Computed values

r²SCAN with spin–orbit coupling run on tetragonal PbZrO4 in I4_1md, tetragonal, n-type carriers finished: Seebeck coefficient at 300 K (doping 1e+18 per cm³) = -340 μV/K, Seebeck coefficient at 300 K (doping 1e+19 per cm³) = -158 μV/K, Seebeck coefficient at 300 K (doping 1e+20 per cm³) = -44 μV/K
HSE06 with spin–orbit coupling run on monoclinic PbSe3 in P2_1/m, monoclinic, n-type carriers finished: Seebeck coefficient at 300 K (doping 1e+18 per cm³) = -405 μV/K, Seebeck coefficient at 300 K (doping 1e+19 per cm³) = -216 μV/K, Seebeck coefficient at 300 K (doping 1e+20 per cm³) = -79 μV/K, Seebeck coefficient at 300 K (doping 1e+21 per cm³) = -42 μV/K
HSE06 with spin–orbit coupling run on Ca5Al2Sb6 in Pbam, holes finished: Seebeck coefficient at 300 K (doping 1e+18 per cm³) = 517 μV/K, Seebeck coefficient at 300 K (doping 1e+19 per cm³) = 321 μV/K, Seebeck coefficient at 300 K (doping 1e+20 per cm³) = 140 μV/K
r²SCAN with spin–orbit coupling run on tetragonal Ga4SnSb2Se in I-42m, tetragonal, n-type carriers (remark: The undoped crystal's own electrons and holes change the coefficient by 10 μV/K or more up to 10¹⁸ per cm³ at 600 K and up to 10¹⁹ at 900 K, and the second set's often at heavier doping and lower temperature too. Those values hang on the gap, and on giving electrons and holes the same relaxation time. r2SCAN usually makes a gap too narrow. HSE06 gives these bands a gap of 0.59 eV) finished: Seebeck coefficient at 300 K (doping 1e+18 per cm³) = -188 μV/K, Seebeck coefficient at 300 K (doping 1e+19 per cm³) = -118 μV/K, Seebeck coefficient at 300 K (doping 1e+20 per cm³) = -47 μV/K
r²SCAN with spin–orbit coupling run on rhombohedral ordered Ba0.5Sr0.5S in R-3m, rhombohedral, p-type conduction finished: Seebeck coefficient at 300 K (doping 1e+18 per cm³) = 565 μV/K, Seebeck coefficient at 300 K (doping 1e+19 per cm³) = 369 μV/K, Seebeck coefficient at 300 K (doping 1e+20 per cm³) = 191 μV/K, Seebeck coefficient at 300 K (doping 1e+21 per cm³) = 86 μV/K
HSE06 with spin–orbit coupling run on orthorhombic CaAlO(BO3) in Ccc2, orthorhombic, p-type conduction (remark: The holes are so heavy that they may hop rather than move in bands, which the calculation assumes) finished: Seebeck coefficient at 300 K (doping 1e+18 per cm³) = 748 μV/K, Seebeck coefficient at 300 K (doping 1e+19 per cm³) = 550 μV/K, Seebeck coefficient at 300 K (doping 1e+20 per cm³) = 352 μV/K, Seebeck coefficient at 300 K (doping 1e+21 per cm³) = 157 μV/K
r²SCAN with spin–orbit coupling run on orthorhombic perovskite potassium niobium oxide, p-type conduction finished: Seebeck coefficient at 300 K (doping 1e+18 per cm³) = 716 μV/K, Seebeck coefficient at 300 K (doping 1e+19 per cm³) = 518 μV/K, Seebeck coefficient at 300 K (doping 1e+20 per cm³) = 321 μV/K, Seebeck coefficient at 300 K (doping 1e+21 per cm³) = 134 μV/K
r²SCAN with spin–orbit coupling run on tetragonal HfSiTe (hafnium silicon telluride) in P4/nmm, tetragonal, n-type carriers (remark: The undoped crystal's own electrons and holes change the coefficient by 10 μV/K or more up to 10²¹ per cm³ at 300 K, up to 10²¹ at 600 K and up to 10²¹ at 900 K, and the second set's often at heavier doping and lower temperature too. Those values hang on the overlap, and on giving electrons and holes the same relaxation time. r2SCAN can close a real gap. HSE06 gives these bands no gap) finished: Seebeck coefficient at 300 K (doping 1e+18 per cm³) = -2 μV/K, Seebeck coefficient at 300 K (doping 1e+19 per cm³) = -2 μV/K, Seebeck coefficient at 300 K (doping 1e+21 per cm³) = 0 μV/K
r²SCAN with spin–orbit coupling run on rhombohedral Li2BaMg2Si2 in R-3m, rhombohedral, n-type carriers (remark: The undoped crystal's own electrons and holes change the coefficient by 10 μV/K or more up to 10²⁰ per cm³ at 300 K, up to 10²⁰ at 600 K and up to 10²⁰ at 900 K, and the second set's often at heavier doping and lower temperature too. Those values hang on the overlap, and on giving electrons and holes the same relaxation time. r2SCAN can close a real gap. HSE06 gives these bands no gap) finished: Seebeck coefficient at 300 K (doping 1e+18 per cm³) = -20 μV/K, Seebeck coefficient at 300 K (doping 1e+19 per cm³) = -24 μV/K, Seebeck coefficient at 300 K (doping 1e+20 per cm³) = -55 μV/K, Seebeck coefficient at 300 K (doping 1e+21 per cm³) = -29 μV/K
r²SCAN with spin–orbit coupling run on hexagonal LiYGa4 in P-6m2, hexagonal, p-type conduction (remark: The undoped crystal's own electrons and holes change the coefficient by 10 μV/K or more up to 10²⁰ per cm³ at 300 K, up to 10²⁰ at 600 K and up to 10²⁰ at 900 K, and the second set's often at heavier doping and lower temperature too. Those values, of which some even have their sign reversed, hang on the overlap, and on giving electrons and holes the same relaxation time. r2SCAN can close a real gap. HSE06 gives these bands no gap) finished: Seebeck coefficient at 300 K (doping 1e+18 per cm³) = -14 μV/K, Seebeck coefficient at 300 K (doping 1e+19 per cm³) = -14 μV/K, Seebeck coefficient at 300 K (doping 1e+20 per cm³) = -12 μV/K, Seebeck coefficient at 300 K (doping 1e+21 per cm³) = 16 μV/K
HSE06 with spin–orbit coupling run on zinc-blende InSb in F-43m, holes finished: Seebeck coefficient at 300 K (doping 1e+18 per cm³) = 342 μV/K, Seebeck coefficient at 300 K (doping 1e+19 per cm³) = 203 μV/K, Seebeck coefficient at 300 K (doping 1e+20 per cm³) = 68 μV/K
r²SCAN with spin–orbit coupling run on hexagonal Ca7H12Cl2 in P-6, hexagonal, p-type conduction (remark: The holes are so heavy that they may hop rather than move in bands, which the calculation assumes) finished: Seebeck coefficient at 300 K (doping 1e+18 per cm³) = 759 μV/K, Seebeck coefficient at 300 K (doping 1e+19 per cm³) = 561 μV/K, Seebeck coefficient at 300 K (doping 1e+20 per cm³) = 362 μV/K, Seebeck coefficient at 300 K (doping 1e+21 per cm³) = 162 μV/K